Simulation summary

[r2SCAN] Al₂Ru₂LaB (space group P4/mmm, no. 123): dν/dP of the highest-wavenumber mode = 6.7 cm-1/GPa, Grüneisen parameter of the highest-frequency mode = 1.65, minimum of −∂ln ωi/∂ln V over modes with ωi ≥ 50 cm-1 = 0.99, bulk modulus of elasticity = 134 GPa